DFT results

Compound; Symmetry; System; Functional; Remark; Result; experimental value
IrSc₃Y₃Te₂; P6̄2m, no. 189; -; r2SCAN meta-GGA; -; states at Fermi level with spin-orbit coupling 0.81 per eV per atom; -
NaOH·H2O; Pbca; electrons; HSE06 + spin-orbit coupling; -; "Seebeck coefficient at 300 K (doping 1e+18 per cm³) -404 μV/K; Seebeck coefficient at 300 K (doping 1e+19 per cm³) -213 μV/K; Seebeck coefficient at 300 K (doping 1e+20 per cm³) -68 μV/K"; -
Sr₂GeSe₂S₂; Ama2, no. 40; -; r²SCAN+rVV10; -; magnetic moment 0.0 μB/atom; -
C15 Zn₂Zr; Fd3̄m, no. 227; -; r2SCAN meta-GGA; metallic, and in good metals electrons carry most of the heat; "electronic thermal conductivity by Wiedemann Franz at 300 K (PBEsol) 21 W/(m K); bulk over shear modulus 1.55; longitudinal sound speed 5.33 km/s; transverse sound speed 3.14 km/s; mean sound speed 3.48 km/s; Debye temperature 406 K; minimum lattice thermal conductivity 0.99 W/(m K)"; Debye temperature = 327 K (cubic Laves phase, MgCu2 type, polycrystal, calorimetric, at 0 K, zero field)
interface between Bi (0001) and rock salt-type KCl (110); -; -; r²SCAN+rVV10; this method failed a lab check: a work of adhesion's change between two substrates; "work of separation 0.190 J/m²; work of adhesion (at most twice the metal's surface energy) 0.195 J/m²; contact angle 112 degrees"; -
Sr3Th2PuAs6; C2/m; -; r²SCAN+rVV10; -; "electron density of states mass 8.3 m_e; effective density of conduction states at 300 K 6e+20 per cm³; distance to the next conduction band of its spin 0.04 eV; hole mass 0.98 m_e; hole density of states mass 1.0 m_e; effective density of valence states at 300 K 2.6e+19 per cm³"; -
zircon (ZrSiO₄); -; Vac_O-La_Zr associate; HSE06 hybrid DFT; shallow levels aren't counted; "highest stable charge 2 e; lowest stable charge -2 e"; -
Ga₃IrCe; Fmm2, no. 42; -; HSE06 hybrid DFT; doubtful: the run may have ended in a false, metastable or unconverged electronic or spin state; density of states within about 0.4 eV of the Fermi level 0.645 states/eV per atom; -
cadmium carbodiimide (CdCN₂); R3̄m, no. 166; Ni_Cd center, 1 in 8; DFT (PBEsol); -; "net spin moment of the cell 2 μB; largest spin moment on one atom 1.456 μB"; -
MnLu₂S₄; Fd3̄m, no. 227; -; r2SCAN meta-GGA; -; electron effective mass 0.57 m_e; -
VInCuO₅; P2₁/c, no. 14; -; r²SCAN+U; -; volume 12 Å³/atom; -
Sn₂Zn₂Sb₃As; C2, no. 5; at 300 K; r²SCAN+rVV10; -; "lattice thermal conductivity within one 100 nm grain (a) 4.4 W/(m K); lattice thermal conductivity within one 100 nm grain (b) 4.5 W/(m K); lattice thermal conductivity within one 100 nm grain (c) 4.6 W/(m K)"; -